Calculated properties

Crystal  Space group  System  measured  Functional  Remark  Result
orthorhombic CaHf2TeO8  Cmmm, No. 65  -  -  r²SCAN  without LO-TO splitting  highest zone-center phonon 803 cm-1
orthorhombic RbGeBr3  Pna21, No. 33  -  -  r2SCAN+rVV10  without LO-TO splitting  highest zone-center phonon 216 cm-1
tetragonal Sc2CuAu  P4/mmm, No. 123  -  -  r²SCAN  -  states at the Fermi level 0.66 per eV per atom
monoclinic BaGa2Si2O8  C2/c, No. 15  missing Si atom, 8f site at (0.08, 0.36, 0.52)  -  r2SCAN with HSE06 band edges  further charges may be stable  zero phonon line (electron capture at charge -1) 3.24 eV; relaxation energy (electron capture at charge -1) 3.00 eV
monoclinic Cu2Al  C2/m, No. 12  fixed Ag2Al cell  -  r²SCAN  -  lowest optical phonon at the zone centre (negative if imaginary) 45.88 cm⁻¹
BiWSbO6  C2  electrons  -  r2SCAN+SOC  -  Seebeck coefficient at 900 K (doping 1e+18 per cm³) -650 μV/K; Seebeck coefficient at 900 K (doping 1e+19 per cm³) -452 μV/K; Seebeck coefficient at 900 K (doping 1e+20 per cm³) -256 μV/K; Seebeck coefficient at 900 K (doping 1e+21 per cm³) -91 μV/K
hexagonal MgO  P63/m, No. 176  -  MgO (Fm-3m): Debye temperature = 950 K (from elastic constants, approximate value); MgO (periclase, Fm-3m): transverse speed of sound = 6.05 km/s (298 K, isotropic aggregate (VRH)); MgO (rock salt, Fm-3m): Poisson's ratio = 0.18 (293 K), longitudinal speed of sound = 9.7 km/s (polycrystal)  PET-OMAD-S (machine-learned potential)  -  elastic constant C44 34.82 GPa; Poisson's ratio (Hill average) 0.344; longitudinal speed of sound in a polycrystal 7.662 km/s; transverse speed of sound in a polycrystal 3.740 km/s; elastic Debye temperature 514.5 K
orthorhombic Zr2TaIr3  Immm, No. 71  -  -  r²SCAN  -  states at the Fermi level 0.32 per eV per atom
Y3Mg3Cu2Ga  P-62m  -  -  r²SCAN  -  field gradient Vzz (Cu) 2.88 ×10²¹ V/m²; field gradient's asymmetry (Cu) 0.00; quadrupole coupling size (Cu) 15.3 MHz; highest NQR line (Cu) 7.66 MHz
orthorhombic Cs2Pt3Se4  Fmmm, No. 69  -  -  r2SCAN+rVV10  without LO-TO splitting  highest zone-center phonon 239 cm-1
tetragonal Sc2MgZn3  P4/mmm, No. 123  -  -  r²SCAN  -  interband ε2 (3 eV) 12; interband ε2 (5 eV) 6.5
Ba2PbTe3  Immm  -  -  r2SCAN+rVV10 shifted to the HSE06 gap  -  refractive index at 589 nm (along a) 3.19; refractive index at 589 nm (along b) 4.27; refractive index at 589 nm (along c) 3.07
hexagonal BaF2  -  -  -  r²SCAN  -  field gradient Vzz (Ba) 19.6 ×10²¹ V/m²; field gradient's asymmetry (Ba) 0.00; quadrupole coupling size (Ba) 112 MHz; highest NQR line (Ba) 56.1 MHz
TaCl5  C2/m  -  formation enthalpy = -859 kJ/mol (monoclinic, 298 K)  r2SCAN+rVV10  -  formation energy -1.65 eV/atom
monoclinic HgN6  P21/c, No. 14  -  -  rev-vdW-DF2  -  hole mass (harmonic mean over directions) 2.447 m_e
cubic Zn2Ti3O8  -  p-type transport  -  HSE06+SOC  -  Seebeck coefficient at 600 K (doping 1e+18 per cm³) 786 μV/K; Seebeck coefficient at 600 K (doping 1e+19 per cm³) 588 μV/K; Seebeck coefficient at 600 K (doping 1e+20 per cm³) 389 μV/K; Seebeck coefficient at 600 K (doping 1e+21 per cm³) 194 μV/K